Ba1 Bi1 F2 Sr1 [I4mm] by r2SCAN+rVV10 → energy above the ground-state hull 40 meV per atom, cohesive energy per atom 4.67 eV atom⁻¹, N(E_F) 0.16 per eV per atom, γ_band 1.90 mJ/(mol K²), volumetric mass density 6.16 g/cm3, spin-orbit-corrected formation energy per atom -2.985 eV atom⁻¹
Mn3Al2B2 [Cmmm] by r2SCAN → energy above the ground-state hull 33 meV per atom, cohesive energy per atom 4.53 eV atom⁻¹, N(E_F) 0.38 per eV per atom, γ_band 6.23 mJ/(mol K²), volumetric mass density 5.22 g/cm3
Au5 Ca4 Zn2 [P2/m] by r2SCAN → energy above the ground-state hull 70 meV per atom, cohesive energy per atom 3.24 eV atom⁻¹, N(E_F) 0.38 per eV per atom, γ_band 9.9 mJ/(mol K²), volumetric mass density 8.46 g/cm3, spin-orbit-corrected formation energy per atom -0.666 eV atom⁻¹
C15 NbCo2 by r2SCAN → energy above the ground-state hull 15 meV per atom, cohesive energy per atom 5.36 eV atom⁻¹, N(E_F) 0.69 per eV per atom, γ_band 4.86 mJ/(mol K²), volumetric mass density 8.99 g/cm3 [experimental value: Sommerfeld coefficient 18.9 mJ/(mol K²) (MgCu2 type)]
Bi1 Cu3 O6 [Cmmm] by r2SCAN → energy above the ground-state hull 95 meV per atom, cohesive energy per atom 3.82 eV atom⁻¹, N(E_F) 0.24 per eV per atom, γ_band 5.7 mJ/(mol K²), volumetric mass density 7.36 g/cm3, spin-orbit-corrected formation energy per atom -0.670 eV atom⁻¹
Ba1 Pt4 Si4 [I4/m] by r2SCAN → energy above the ground-state hull 5 meV per atom, cohesive energy per atom 5.70 eV atom⁻¹, N(E_F) 0.22 per eV per atom, γ_band 4.68 mJ/(mol K²), volumetric mass density 10.27 g/cm3, spin-orbit-corrected formation energy per atom -0.851 eV atom⁻¹
Mg17CuAl11 [Cm] by r2SCAN → energy above the ground-state hull 13 meV per atom, cohesive energy per atom 2.53 eV atom⁻¹, N(E_F) 0.31 per eV per atom, γ_band 21.5 mJ/(mol K²), volumetric mass density 2.28 g/cm3
Fe3N2 [Pbcm] by r2SCAN → energy above the ground-state hull 155 meV per atom, cohesive energy per atom 4.69 eV atom⁻¹, N(E_F) 0.27 per eV per atom, γ_band 3.20 mJ/(mol K²), volumetric mass density 6.13 g/cm3
TiNb2In [P4/mmm] by r2SCAN → energy above the ground-state hull 27 meV per atom, cohesive energy per atom 5.10 eV atom⁻¹, N(E_F) 1.06 per eV per atom, γ_band 10.04 mJ/(mol K²), volumetric mass density 7.89 g/cm3
Al1 Bi2 Ti4 [I4/mcm] by r2SCAN → energy above the ground-state hull 0.0 meV per atom, cohesive energy per atom 4.17 eV atom⁻¹, N(E_F) 0.52 per eV per atom, γ_band 8.54 mJ/(mol K²), volumetric mass density 7.40 g/cm3, spin-orbit-corrected formation energy per atom -0.304 eV atom⁻¹
Ni1 Pd1 Rh2 Sc4 [R-3m] by r2SCAN → energy above the ground-state hull 19 meV per atom, cohesive energy per atom 5.33 eV atom⁻¹, N(E_F) 0.56 per eV per atom, γ_band 10.56 mJ/(mol K²), volumetric mass density 6.85 g/cm3
Cu1 Si1 Y1 [P-6m2] by r2SCAN → energy above the ground-state hull 24 meV per atom, cohesive energy per atom 4.94 eV atom⁻¹, N(E_F) 0.51 per eV per atom, γ_band 3.57 mJ/(mol K²), volumetric mass density 5.31 g/cm3
ordered Ba0.75Sr0.25Cu [P3m1] by r2SCAN+rVV10 → energy above the ground-state hull 6 meV per atom, cohesive energy per atom 3.16 eV atom⁻¹, N(E_F) 0.52 per eV per atom, γ_band 2.42 mJ/(mol K²), volumetric mass density 4.65 g/cm3
Ag1 Al9 Sc2 [P4/mmm] by r2SCAN → energy above the ground-state hull 57 meV per atom, cohesive energy per atom 3.87 eV atom⁻¹, N(E_F) 0.33 per eV per atom, γ_band 9.4 mJ/(mol K²), volumetric mass density 3.61 g/cm3
Mn1 Ni4 Si1 [C2/m] by r2SCAN → energy above the ground-state hull 82 meV per atom, cohesive energy per atom 4.73 eV atom⁻¹, N(E_F) 0.48 per eV per atom, γ_band 6.84 mJ/(mol K²), volumetric mass density 8.05 g/cm3
Hf2Ru12P7 [P-6] by r2SCAN → energy above the ground-state hull 0.0 meV per atom, cohesive energy per atom 6.09 eV atom⁻¹, N(E_F) 0.13 per eV per atom, γ_band 6.3 mJ/(mol K²), volumetric mass density 10.27 g/cm3, spin-orbit-corrected formation energy per atom -0.754 eV atom⁻¹
Cu3 Ge1 Te4 [Pmn2_1] by r2SCAN+rVV10 → energy above the ground-state hull 9 meV per atom, cohesive energy per atom 3.42 eV atom⁻¹, N(E_F) 0.34 per eV per atom, γ_band 6.48 mJ/(mol K²), volumetric mass density 6.24 g/cm3, spin-orbit-corrected formation energy per atom -0.104 eV atom⁻¹
As1 Ca1 Co2 N1 [Cmcm] by r2SCAN → energy above the ground-state hull 0.0 meV per atom, cohesive energy per atom 4.42 eV atom⁻¹, N(E_F) 0.60 per eV per atom, γ_band 7.10 mJ/(mol K²), volumetric mass density 6.02 g/cm3
Ag16 Ca6 N1 [Im-3m] by r2SCAN → energy above the ground-state hull 0.0 meV per atom, cohesive energy per atom 3.06 eV atom⁻¹, N(E_F) 0.30 per eV per atom, γ_band 16.3 mJ/(mol K²), volumetric mass density 7.03 g/cm3
EuZn2Sn2 [P21/m] by r2SCAN → energy above the ground-state hull 11 meV per atom, cohesive energy per atom 2.73 eV atom⁻¹, N(E_F) 0.19 per eV per atom, γ_band 2.30 mJ/(mol K²), volumetric mass density 7.33 g/cm3, spin-orbit-corrected formation energy per atom -0.399 eV atom⁻¹
Sr2Cu4ZnGe3 [P-4m2] by r2SCAN → energy above the ground-state hull 61 meV per atom, cohesive energy per atom 3.57 eV atom⁻¹, N(E_F) 0.44 per eV per atom, γ_band 10.3 mJ/(mol K²), volumetric mass density 6.47 g/cm3
Lu1 Pd1 Sn1 [P-62m] by r2SCAN → energy above the ground-state hull 0.0 meV per atom, cohesive energy per atom 4.82 eV atom⁻¹, N(E_F) 0.38 per eV per atom, γ_band 2.67 mJ/(mol K²), volumetric mass density 10.64 g/cm3, spin-orbit-corrected formation energy per atom -0.917 eV atom⁻¹
SrCaRh2N2 [P-4m2] by r2SCAN → energy above the ground-state hull 0.0 meV per atom, cohesive energy per atom 4.75 eV atom⁻¹, N(E_F) 0.39 per eV per atom, γ_band 5.46 mJ/(mol K²), volumetric mass density 5.80 g/cm3
Cu1 Fe1 Hf4 P2 [Pm] by r2SCAN → energy above the ground-state hull 52 meV per atom, cohesive energy per atom 5.92 eV atom⁻¹, N(E_F) 0.49 per eV per atom, γ_band 9.28 mJ/(mol K²), volumetric mass density 11.32 g/cm3, spin-orbit-corrected formation energy per atom -0.820 eV atom⁻¹